{"formula": "YCF", "sg": "C2/m", "xc": "r2SCAN meta-GGA", "cell volume [Å³]": 169.6, "number of formula units Z": 4}